DFT results

When PtPdSeS$_3$ (Cm) is calculated with OFR2 (remark: doubtful: it includes the strain energy of another functional's geometry), the energy of mixing ΔE$_{mix}$ (reference states: PtPdS$_4$ and PtPdSe$_4$, both in space group C2/m) is 6.915 meV/atom.